| Formula | Symmetry | Theory | Result |
|---|---|---|---|
| cubic AlLiCs2Br6 | Fm-3m, #225 | r2SCAN+rVV10 shifted to the HSE06 gap | E_onset (direct absorption, α = 10/μm) 5.03 eV; linear absorption coefficient (direct transitions, 589 nm) 0.00 per μm; ideal solar conversion efficiency of a 0.5 micron thick PV cell without phonon-assisted absorption 0.0 % |
| triclinic PdRbH2F8 | P-1, #2 | r2SCAN shifted to the HSE06 gap | E_onset (direct absorption, α = 10/μm) 1.82 eV; ideal solar conversion efficiency of a 0.5 micron thick PV cell without phonon-assisted absorption 21.3 % |
| cubic Ba3TeO6 | Fm-3m, #225 | r2SCAN shifted to the HSE06 gap | E_onset (direct absorption, α = 10/μm) 6.44 eV; linear absorption coefficient (direct transitions, 589 nm) 0.00 per μm; ideal solar conversion efficiency of a 0.5 micron thick PV cell without phonon-assisted absorption 0.0 % |
| CaCd3F8 | Pm-3m | r2SCAN shifted to the HSE06 gap | E_onset (direct absorption, α = 10/μm) 6.94 eV; linear absorption coefficient (direct transitions, 589 nm) 0.00 per μm; ideal solar conversion efficiency of a 0.5 micron thick PV cell without phonon-assisted absorption 0.0 % |
| cubic SrAg3Li4F12 | Im-3, #204 | r2SCAN shifted to the HSE06 gap | E_onset (direct absorption, α = 10/μm) 5.05 eV; linear absorption coefficient (direct transitions, 589 nm) 0.00 per μm; ideal solar conversion efficiency of a 0.5 micron thick PV cell without phonon-assisted absorption 0.5 % |
| orthorhombic MnEuRbO3 | Cmcm, #63 | r2SCAN+U shifted to the HSE06 gap | E_onset (direct absorption, α = 10/μm) 1.75 eV; ideal solar conversion efficiency of a 0.5 micron thick PV cell without phonon-assisted absorption 25.4 % |
| elpasolite ScNaCs2F6 | Fm-3m, #225 | r2SCAN shifted to the HSE06 gap | E_onset (direct absorption, α = 10/μm) 9.54 eV; linear absorption coefficient (direct transitions, 589 nm) 0.00 per μm; ideal solar conversion efficiency of a 0.5 micron thick PV cell without phonon-assisted absorption 0.0 % |
| cubic SmLiFr2I6 | Fm-3m, #225 | r2SCAN+rVV10 shifted to the HSE06 gap | E_onset (direct absorption, α = 10/μm) 4.29 eV; linear absorption coefficient (direct transitions, 589 nm) 0.00 per μm; ideal solar conversion efficiency of a 0.5 micron thick PV cell without phonon-assisted absorption 0.0 % |
| Rb2LiPBr6 | Fm-3m | r2SCAN+rVV10 shifted to the HSE06 gap | E_onset (direct absorption, α = 10/μm) 3.14 eV; linear absorption coefficient (direct transitions, 589 nm) 0.00 per μm; ideal solar conversion efficiency of a 0.5 micron thick PV cell without phonon-assisted absorption 2.7 % |
| antifluorite Li2O | - | r2SCAN shifted to the HSE06 gap | E_onset (direct absorption, α = 10/μm) 7.48 eV; linear absorption coefficient (direct transitions, 589 nm) 0.00 per μm; ideal solar conversion efficiency of a 0.5 micron thick PV cell without phonon-assisted absorption 0.0 % |
| orthorhombic O2ZrF5 | Cmmm, #65 | r2SCAN+rVV10 shifted to the HSE06 gap | E_onset (direct absorption, α = 10/μm) 1.40 eV; ideal solar conversion efficiency of a 0.5 micron thick PV cell without phonon-assisted absorption 29.1 % |
| monoclinic USc2Rb2Te6 | C2/m, #12 | r2SCAN+rVV10 shifted to the HSE06 gap | E_onset (direct absorption, α = 10/μm) 2.44 eV; ideal solar conversion efficiency of a 0.5 micron thick PV cell without phonon-assisted absorption 22.1 % |
| cubic Be4TeO7 | F-43m, #216 | r2SCAN shifted to the HSE06 gap | E_onset (direct absorption, α = 10/μm) 6.07 eV; linear absorption coefficient (direct transitions, 589 nm) 0.00 per μm; ideal solar conversion efficiency of a 0.5 micron thick PV cell without phonon-assisted absorption 0.0 % |
| cubic MnK3O4 | P213, #198 | r2SCAN+U shifted to the HSE06 gap | E_onset (direct absorption, α = 10/μm) 3.87 eV; linear absorption coefficient (direct transitions, 589 nm) 0.00 per μm; ideal solar conversion efficiency of a 0.5 micron thick PV cell without phonon-assisted absorption 0.3 % |
| cubic perovskite SrRbCl3 | - | r2SCAN+rVV10 shifted to the HSE06 gap | E_onset (direct absorption, α = 10/μm) 7.23 eV; linear absorption coefficient (direct transitions, 589 nm) 0.00 per μm; ideal solar conversion efficiency of a 0.5 micron thick PV cell without phonon-assisted absorption 0.0 % |
| Na4BaHg3F12 | Im-3 | r2SCAN shifted to the HSE06 gap | E_onset (direct absorption, α = 10/μm) 5.77 eV; linear absorption coefficient (direct transitions, 589 nm) 0.00 per μm; ideal solar conversion efficiency of a 0.5 micron thick PV cell without phonon-assisted absorption 0.0 % |